Simulation summary

With r2SCAN with HSE06 band edges, we obtain for a Cl-for-S substitution (Cl_S) in orthorhombic Li3BS3 in Pnma, No. 62 (Wyckoff position 8d at (0.08, 0.59, 0.24)) a ZPL for capture of a valence-band hole (initial charge state 0) of 2.90 eV, a Franck–Condon shift for hole capture at charge 0 of 2.12 eV, a mean phonon energy ħω for hole capture at q = 0 of 46 meV, a HR factor S, lower limit (h⁺ capture, charge state 0) of 46.5 and a classical energy barrier for hole capture by multiphonon emission at charge 0 of 0.07 eV.
With r2SCAN+rVV10 with HSE06 band edges, we obtain for the CaZnF4(001) [I41/a]/BN(100) [F-43m] heterojunction a hole barrier from the film into the substrate of -2.74 eV and an electron barrier from the substrate into the film of -0.71 eV.